Simulation summary

Compound  Symmetry  Case  Theory  Remark  Result  expt.
Fe2GeO4  I41/a  -  r2SCAN+U  -  E_above_hull 0.0 meV/atom; density 5.50 g/cc  Fe2GeO4 (spinel, Fd-3m): density 5.51 g/cm³ (X-ray density, natural brunogeierite)
Ti2Ta5  I4/mmm  (100) surface plane, 6.5 Å thick film  HSE  doubtful: it includes the strain energy of another functional's geometry  surface energy per unit area 2.40 J/m²  -
non-crystalline Zr0.59Ti0.16B0.25  -  -  r²SCAN  a learned potential made the glass; this method failed its lab check  total thermal conductivity κ_tot at T = 300 K 4.49 W m-1 K-1; thermal conductivity (electronic, 300 K) 3.94 W m-1 K-1; κ_L(300 K) 0.55 W m-1 K-1  -
LaRh  P21/m  -  HSE  -  calculated electronic band gap 0.00 eV  -
Bi3NbO7  C2221  N(i)  r2SCAN, against HSE06's band edges  -  donor ionization energy 1.79 eV; acceptor ionization energy ΔE_A from the valence band edge 1.41 eV  -
ZrGe  Cmcm  -3% biaxial strain in the (001) plane  HSE12  -  cell volume per atom 17.9 A^3/atom  -
Sm3TaN4  C2/c  -  r²SCAN  4f moments left out  total magnetic moment per atom 0.00 μB per atom  -
RbPaF6  Cmme  -  r2SCAN+rVV10 shifted to the HSE06 gap  -  refractive index at 589 nm for light polarized along a 1.50; refractive index n along [010] at λ = 589 nm 1.49; index of refraction for c-polarized light (589 nm) 1.55  -